- LiOCN (lithium cyanate) (space group R3m): DFT (r2SCAN) volume of the conventional unit cell (hexagonal axes, Z = 3) 129.1 Å³, volume per atom 10.76 Å³
- Ti$_5$ZnSb$_3$ (space group P6$_3$/mcm): r2SCAN+rVV10 volume of the conventional unit cell 315.2 Å³, number of formula units Z 2
- PtAgCu$_2$ (space group P2/m): DFT (PBEsol) volume of the conventional unit cell (4 atoms) 55.05 Å³, volume per atom 13.76 Å³
- Zn$_4$SSe$_2$Te (space group I$\bar{4}$2m): DFT (PBE) volume of the conventional unit cell 384.6 Å³, number of formula units Z 2
- C$_6$H$_4$BrHgNO$_2$ (space group C2/c): r2SCAN+rVV10 volume of the conventional unit cell (120 atoms) 1465 Å³, volume per atom 12.21 Å³
- FeNi3 (space group P4/mmm): DFT (PBEsol) volume of the conventional unit cell (4 atoms) 42.25 Å³, volume per atom 10.56 Å³
- PdCo$_2$Si$_6$ (space group P$\bar{3}$m1): PET-OMat-S (machine-learned potential) volume of the conventional unit cell 124.7 Å³, number of formula units Z 1
- Sn4Ge2Se3Te3 (space group P2/m): DFT (r2SCAN) volume of the conventional unit cell 336.4 Å³, number of atoms in the cell 12
- SiC (carborundum) (space group Ama2): DFT-LDA volume of the conventional unit cell (16 atoms) 172.5 Å³
- CaPbTe$_2$ (space group P4/mmm): vdW-DF3-opt2 volume of the conventional unit cell (4 atoms) 131.6 Å³
- PuGa$_2$ (space group P6/mmm): MACE-MPA-0 (machine-learned potential) volume of the conventional unit cell 61.09 Å³, number of formula units Z 1
- BaFe$_2$As$_2$ (barium iron arsenide) (space group I4/mmm): DFT (r2SCAN) volume of the conventional unit cell (Z = 2) 215.2 Å³
- CsKTlAsS$_3$ (space group P1): r2SCAN+rVV10 volume of the conventional unit cell (7 atoms) 210.5 Å³
- NaBeBP2 (space group I-4m2): DFT (r2SCAN) volume of the conventional unit cell (10 atoms) 150.2 Å³, volume per atom 15.02 Å³
- fergusonite lanthanum orthoniobate (space group C2/c): BLYP volume of the conventional unit cell 359.8 Å³, number of atoms in the cell 24
- LiBa$_2$NpO$_6$ (space group Fm$\bar{3}$m): DFT (r2SCAN) volume of the conventional unit cell 586.4 Å³, number of atoms in the cell 40
- WGeSn (space group C2/m): PET-OMAD-S (machine-learned potential) volume of the conventional unit cell (12 atoms) 204.6 Å³
- ZnS (space group P3m1): DFT (r2SCAN) volume of the conventional unit cell (28 atoms) 548.0 Å³, volume per atom 19.57 Å³
- Ta$_6$W$_5$Ru (space group Immm): MACE-MPA-0 (machine-learned potential) volume of the conventional unit cell (Z = 2) 405.8 Å³
- PbSc$_2$RuO$_6$ (space group R3): hybrid DFT (HSE06) volume of the conventional unit cell (hexagonal axes, 30 atoms) 378.9 Å³, volume per atom 12.63 Å³
- Ca$_2$Sc$_3$Ge$_2$Si$_3$ (space group Cmcm): DFT (PBE) volume of the conventional unit cell (40 atoms) 824.8 Å³, volume per atom 20.62 Å³
- Ti8AlGa5 (space group C2/m): SevenNet-0 (machine-learned potential) volume of the conventional unit cell 461.7 Å³, number of atoms in the cell 28, volume per atom 16.49 Å³
- Pb4CdTe5 (space group Immm): DFT (PBEsol) volume of the conventional unit cell (20 atoms) 642.9 Å³
- Lu$_5$BiPtSn$_5$O$_{21}$ (space group P$\bar{3}$m1): DFT (r2SCAN) volume of the conventional unit cell 823.7 Å³, number of formula units Z 2, volume per atom 12.48 Å³
- Cu$_2$HfO$_3$ (space group Pmmn): r2SCAN+U+rVV10 volume of the conventional unit cell (Z = 2) 140.4 Å³, volume per atom 11.70 Å³
- MgZn2O3 (space group Cc): MACE-MPA-0 (machine-learned potential) volume of the conventional unit cell 295.6 Å³, number of formula units Z 4, volume per atom 12.32 Å³
- CoIrSb$_2$Te$_2$ (space group P2$_1$): SevenNet-0 (machine-learned potential) volume of the conventional unit cell 262.2 Å³, number of atoms in the cell 12
- Hf2Au3Cu (space group P4mm): MACE-MPA-0 (machine-learned potential) volume of the conventional unit cell (6 atoms) 107.1 Å³, volume per atom 17.85 Å³
- WAs$_2$Te$_2$ (space group P3m1): r2SCAN+D4 volume of the conventional unit cell (5 atoms) 130.8 Å³
- CaNb$_2$Ru$_3$ (space group P4/mmm): DFT (PBEsol) volume of the conventional unit cell 100.9 Å³, number of formula units Z 1
- CaPd$_2$Ge$_2$ (space group I4/mmm): PET-MAD-S 1.6 (machine-learned potential) volume of the conventional unit cell 188.0 Å³, number of atoms in the cell 10
- Mg17GaAl11 (space group Cm): MS2 volume of the conventional unit cell 1143 Å³, number of formula units Z 2